{"compound": "Ce4Li6F19", "space_group": "I23", "method": "r2SCAN+U", "unit-cell volume (58 atoms) [Å³]": 642.6}